Compound	Space group	System	Functional	Surface energy [J/m²]
CdPo	F-43m	(110) surface	r2SCAN+rVV10	0.3
tetragonal AgHg2GaTe4	I-42m	(110) surface plane	r2SCAN+rVV10	0.3